Computed values

optB86b-vdW run on tetradymite-type Bi2Te2Se (space group R-3m) finished: energy cost of exfoliation per unit area (ΔE_exf) = 22.7 meV/Å², ionisation energy of a free-standing layer = 5.54 eV, net sheet magnetisation of a free-standing layer = 0 μB per nm², calculated difference between the minimum direct gap and the fundamental band gap of the freestanding monolayer = 0.33 eV, calculated bandgap difference ΔEg (isolated layer minus bulk crystal) = 0.73 eV
r²SCAN run on NbVW (space group Imma) (remark: metallic, and in good metals electrons carry most of the heat) finished: electronic thermal conductivity from the Wiedemann–Franz law at 300 K = 48 W m⁻¹ K⁻¹, B/G = 2.54, speed of sound (longitudinal) = 5.59 km/s, transverse speed of sound = 2.84 km/s, average elastic wave velocity vm = 3.18 km/s, Debye temp. = 374 K, glass limit of κ_lat = 0.98 W m⁻¹ K⁻¹
r²SCAN run on Pd2PtZn9 (space group P-1) finished: Drude plasma frequency = 5.51 eV, vF,rms = 8.95 ×10⁵ m/s, figure of merit ρ0λ = 15.5 ×10⁻¹⁶ Ω m², smallest intraband plasma frequency = 4.95 eV, max. plasma freq. = 6.22 eV, product of resistivity and electron mean free path along the most favourable axis = 12.5 ×10⁻¹⁶ Ω m²
PBEsol+U run on Na2AuCoO4 (space group Pm), +2% biaxial strain in the (100) plane finished: magnetic moment = 0.00 Bohr magnetons per atom
r²SCAN run on Ca6Si6O17(OH)2 (space group P-1) finished: nearest-neighbour bond length d(H–O) = 0.96 Å, nearest-neighbour bond length d(Si–O) = 1.59 Å, nearest-neighbour bond length d(Ca–O) = 2.32 Å
HSE06 run on BaAuIn3 (space group I4mm) finished: softest optical mode frequency at q = 0 (negative if unstable) = 47.44 cm-1
r²SCAN run on Ag3PbCl2F6 (space group C2/m) finished: largest local spin moment inside an integration sphere = 0.22 μ_B
r²SCAN run on Mg2VNi3Bi3 (space group Cc) finished: ⟨μ_spin(V)⟩ within atomic spheres = 1.60 μ_B
r²SCAN run on beta-Ga2O3 (space group C2/m), Be on Ga's site next to Ge on Ga's site finished: lowest energy found at a separation of 4.34 Å relative to the nearest-neighbor pair (charge state 0) = 0.16 eV
r²SCAN run on Y2Cu3Al (space group P6_3/mmc) finished: imaginary part of the interband dielectric function at 3 eV = 8.6, imaginary part of the interband dielectric function at 5 eV = 7.1
HSE06 run on UWB4 (space group Cmmm), neutral uranium vacancy defect (VU), 24-atom cell (remark: doubtful) finished: total spin moment ms of the cell = 5.946 μ_B
r²SCAN run on Ca2Zr7O16 (space group R-3) finished: linear strain along a (%) per 1% increase in volume = 0.33, percentage change in lattice constant c for a volume change of 1% = 0.33